Computed values

Within DFT (PBEsol), Al2 B1 (space group P-3m1) is found to have an atomic volume of 12.7 Å3/atom.
Within DFT (r2SCAN), a (20-1)-oriented Co5 Fe4 Ge1 surface (space group C2/m) is found to have a work function φ of 4.31 eV.
Within r2SCAN with HSE06 band edges, lithium on the zinc site in As3 N1 Sn2 Zn2 (space group C2) (chemical potentials set by the host's decomposition products) is found to have a ΔH_f (E_F = E_VBM + E_g/2) of 1.34 eV.
spinel ZnTi2O4 was studied in DFT (r2SCAN) (remark: doubtful: the cells may be in different spin or electronic states, so their differences needn't come from the stated change), where its mean density of states in a window of roughly ±0.4 eV centred on E_F equals 0.566 states/eV per atom.
Ba1 N2 Th1 (space group P63/mmc) was studied in DFT (r2SCAN), where its modulus of rigidity (G) equals 50 GPa and its Young's modulus E equals 131 GPa.
a (001)-oriented Ca2 Fe1 O6 Sb1 surface (space group P21/c) (terminated by 2 O over FeSb, from the bulk band edges) was studied in r2SCAN+U, where its surface electron affinity χ equals 3.89 eV.
a Ru(10-10) (P63/mmc)/Cu2MgSiSe4(010) (Pmn21) stack was studied in r2SCAN+rVV10 (remark: this method failed a lab check: work of separation), where its work of separation W_sep equals 1.75 J m⁻².
an YSi2(11-20) (P6/mmm)/CdAs2(100) (I4122) stack was studied in r2SCAN+rVV10, where its smallest cross-interface atomic separation equals 2.38 Å and its interface dipole barrier equals -0.519 eV.
Within r2SCAN+U+rVV10, Br6 Cr1 In1 Tl2 (space group P21/c) is found to have a number of electrons in occupied 6s states per Tl atom of 2.0, a band center ε_6s − E_VBM of occupied Tl states of -4.41 eV, a number of electrons in occupied 6p states per Tl atom of 0.8, a number of electrons in occupied 5s states per In atom of 1.8, a band center ε_5s − E_VBM of occupied In states of -2.81 eV and a number of electrons in occupied 5p states per In atom of 1.0.
Within r2SCAN+rVV10, Pd2 Rb1 Se3 (space group R-3m) is found to have a hull distance of 0.0 meV atom⁻¹, a cohesion energy of 3.66 eV/atom and a theoretical density of 5.72 g/cm3.
Within DFT (r2SCAN), Nb2SC MAX phase is found to have an atomic volume of 13.8 Å3/atom.
K3 P2 Sc1 (space group Ibam) (temp. 600 K) was studied in r2SCAN+rVV10, where its cubic-to-harmonic force ratio in percent at classical thermal displacements equals 30, its four-phonon scattering as a percentage of all scattering of heat-carrying phonons equals 21 and its tunnelling contribution as a percentage of thermal conductivity equals 31.
Within r2SCAN+rVV10, Ba4 Br10 Pb1 (space group Immm) is found to have a number of electrons in occupied 5p states per Ba atom of 6.0, a band center ε_5p − E_VBM of occupied Ba states of -11.17 eV, a number of electrons in occupied 6s states per Pb atom of 2.0, a band center ε_6s − E_VBM of occupied Pb states of -6.32 eV, a number of electrons in occupied 6p states per Pb atom of 1.3 and a number of electrons in occupied 4p states per Br atom of 5.7.
Within r2SCAN+rVV10, zinc-blende ZnTe is found to have a maximum electromechanical coupling coefficient k_t² of 0.0 %, a maximum longitudinal piezoelectric coefficient d_33 of 0.94 pC/N, an e_33,max of 0.06 C m⁻², a highest e31,f of a substrate-clamped film of 0.06 C m⁻², a largest g_33 over all crystal orientations of 10.3 mV m/N and a maximum piezoelectric energy-harvesting FOM (e31,f)²/(ε_0ε_r) of 0.0 GPa.
Within DFT (r2SCAN), Cr3 Rb1 S3 (space group P63/m) (temp. 300 K) is found to have a median v_g (heat carriers, lowest-κ direction) of 1.3 km s⁻¹ and a median relaxation time of heat-carrying phonons along the lowest-κ direction of 15 ps.
Within DFT (r2SCAN), B3 Ba1 C2 N1 (space group C2/c) is found to have a net magnetization of 0.00 μB/atom.